Li2SO4 (lithium sulfate) (Fddd, #70) was studied in r2SCAN, where its enthalpy of formation equals -2.0 eV/atom. In experiments on Li2SO4 (P21/c), the formation enthalpy is -1434 kJ/mol (298 K).
ZnGa2SiSb4 (P-42m) was studied in HSE06+D3, where its enthalpy of formation equals -0.1 eV/atom.